DFT results

ordered Mg0.5Cd0.5Te in No. 115, Cd-on-Te antisite by r2SCAN+rVV10 with HSE06 band edges (remark: further charges may be stable) -> (2+/0) CTL above the VBM 1.19 eV, (2+/0) CTL below the CBM 1.18 eV, (0/-) CTL above the VBM 2.32 eV, (0/-) CTL below the CBM 0.05 eV